Formula & Space group & Functional & Result \\
\hline
Al$_{2}$TiHf$_{3}$C$_{2}$ & P3m1, no. 156 & PET-MAD-S 1.6 (machine-learned potential) & volume of the unit cell 126.1 Å³; number of formula units Z 1 \\
Zn$_{3}$Be$_{3}$P$_{4}$ & Pmm2, no. 25 & r2SCAN meta-GGA & volume of the unit cell (Z = 1) 158.3 Å³; volume per atom 15.83 Å³ \\
Sn$_{5}$MgO$_{6}$ & P4mm, no. 99 & SevenNet-0+D3(BJ) (machine-learned potential) & volume of the unit cell 209.8 Å³; number of atoms in the cell 12 \\
Ga$_{3}$In$_{28}$BO$_{48}$ & P$\bar{1}$, no. 2 & r2SCAN meta-GGA & volume of the unit cell (Z = 1) 1022 Å³; volume per atom 12.77 Å³ \\
lithium vanadium oxyfluoride (Li$_{2}$VO$_{2}$F) & P$\bar{3}$m1, no. 164 & r²SCAN+U & volume of the unit cell 52.02 Å³; number of formula units Z 1 \\
Zn$_{2}$Ag$_{2}$LaBa & P$\bar{3}$m1, no. 164 & PET-OMAD-S (machine-learned potential) & volume of the unit cell (6 atoms) 151.1 Å³ \\
Tl$_{2}$SbI$_{5}$ & C2/m, no. 12 & r²SCAN+rVV10 & volume of the unit cell 692.0 Å³; number of atoms in the cell 16; volume per atom 43.25 Å³ \\
ZnCo$_{4}$Nb$_{3}$ & R$\bar{3}$m, no. 166 & HSE06 hybrid DFT & volume of the unit cell (hexagonal axes, Z = 3) 339.7 Å³ \\
Au5Ag & Cmmm & r²SCAN+D3(BJ) & volume of the unit cell 206.0 Å³; number of formula units Z 2; volume per atom 17.16 Å³ \\
Hg$_{3}$Tl$_{2}$S$_{4}$ & C2/c, no. 15 & PBE0 & volume of the unit cell 1023 Å³; number of atoms in the cell 36 \\
Ni$_{3}$Ca$_{2}$P$_{4}$ & P$\bar{4}$m2, no. 115 & DFT (PBEsol) & volume of the unit cell 134.8 Å³; number of formula units Z 1 \\
InGaN2 & P-4m2 & PBE+D3(BJ) & volume of the unit cell (4 atoms) 54.81 Å³ \\
NiV & P4/mmm, no. 123 & DFT-LDA & volume of the unit cell (2 atoms) 22.24 Å³ \\
Al$_{2}$Ga$_{2}$N$_{3}$P & Cm, no. 8 & r2SCAN meta-GGA & volume of the unit cell (16 atoms) 207.8 Å³ \\
rock-salt gallium(III) nitride & Fm$\bar{3}$m, no. 225 & DFT (PBEsol) & volume of the unit cell 75.26 Å³; number of formula units Z 4; volume per atom 9.408 Å³ \\
Mn2GeO4 & Fddd & r²SCAN+U & volume of the unit cell 670.9 Å³; number of formula units Z 8 \\
BiNdNa$_{2}$Sb & P4/nmm, no. 129 & DFT (PBEsol) & volume of the unit cell 291.9 Å³; number of atoms in the cell 10 \\
silver metaborate (AgBO$_{2}$) & C2/m, no. 12 & MACE-MPA-0 (machine-learned potential) & volume of the unit cell (16 atoms) 213.9 Å³; volume per atom 13.37 Å³ \\
Nb3Fe2 & P4/mmm & r2SCAN meta-GGA & volume of the unit cell (10 atoms) 154.1 Å³ \\
CuSrGe & P$\bar{6}$m2, no. 187 & PET-OMat-S (machine-learned potential) & volume of the unit cell (3 atoms) 71.08 Å³ \\
scandium thiophosphate (ScPS$_{4}$) & P$\bar{1}$, no. 2 & r²SCAN+D3(BJ) & volume of the unit cell 261.6 Å³; number of formula units Z 2 \\
SnNi$_{6}$W & P4/mmm, no. 123 & rVV10 & volume of the unit cell (Z = 1) 102.2 Å³; volume per atom 12.77 Å³ \\
BiAlK & Pbcm, no. 57 & r2SCAN meta-GGA & volume of the unit cell (Z = 24) 2465 Å³ \\
titanium aluminide (TiAl) & P$\bar{6}$m2, no. 187 & r2SCAN meta-GGA & volume of the unit cell (Z = 1) 33.01 Å³ \\
InSbTe$_{3}$ & R3m, no. 160 & PBE+D3(BJ) & volume of the unit cell (hexagonal axes) 458.0 Å³; number of formula units Z 3 \\
HgMgS$_{2}$ & P$\bar{4}$m2, no. 115 & PBE+D3(BJ) & volume of the unit cell 97.41 Å³; number of formula units Z 1 \\
ordered Ge$_{0.5}$Si$_{0.5}$C & R3m, no. 160 & PBE+D3(BJ) & volume of the unit cell (hexagonal axes) 182.8 Å³; number of atoms in the cell 12; volume per atom 15.23 Å³ \\
BiPt$_{2}$Sc$_{2}$ & P4/mbm, no. 127 & r2SCAN meta-GGA & volume of the unit cell (10 atoms) 198.5 Å³ \\
half-Heusler NiScSb & F$\bar{4}$3m, no. 216 & r2SCAN meta-GGA & volume of the unit cell (Z = 4) 225.3 Å³ \\
CdTmCsTe$_{3}$ & Cmcm, no. 63 & optB88-vdW & volume of the unit cell 882.5 Å³; number of formula units Z 4 \\
ZrSi5N8 & R-3m & PET-OMat-S (machine-learned potential) & volume of the unit cell (hexagonal axes, Z = 3) 395.7 Å³ \\
Al$_{8}$Cu$_{4}$Sm & I4/mmm, no. 139 & r2SCAN meta-GGA & volume of the unit cell 392.9 Å³; number of formula units Z 2; volume per atom 15.11 Å³ \\